GdHTe (P-6m2, hexagonal), 155Gd Mössbauer spectroscopy; r2SCAN; Gd Mössbauer isomer shift with respect to a source in SmPd₃: 0.64 mm/s; gadolinium nuclear quadrupole coupling e²Qq: 2.08 mm/s; Vzz(Gd): 4.73 ×10²¹ V/m²; Gd quadrupolar asymmetry parameter ηQ: 0.00
GdOS (Cmce, orthorhombic), 155Gd Mössbauer spectroscopy; r2SCAN; Gd Mössbauer isomer shift with respect to a source in SmPd₃: 0.54 mm/s; gadolinium nuclear quadrupole coupling e²Qq: 5.27 mm/s; Vzz(Gd): 12.0 ×10²¹ V/m²; Gd quadrupolar asymmetry parameter ηQ: 0.54
GdK₃Br₆ (C2, monoclinic), 155Gd Mössbauer spectroscopy; r2SCAN+rVV10; Gd Mössbauer isomer shift with respect to a source in SmPd₃: 0.53 mm/s; gadolinium nuclear quadrupole coupling e²Qq: -0.66 mm/s; Vzz(Gd): -1.49 ×10²¹ V/m²; Gd quadrupolar asymmetry parameter ηQ: 0.02
CuGdSrSe₂S (Cmcm, orthorhombic), 155Gd Mössbauer spectroscopy; r2SCAN; Gd Mössbauer isomer shift with respect to a source in SmPd₃: 0.55 mm/s; gadolinium nuclear quadrupole coupling e²Qq: -0.70 mm/s; Vzz(Gd): -1.60 ×10²¹ V/m²; Gd quadrupolar asymmetry parameter ηQ: 0.95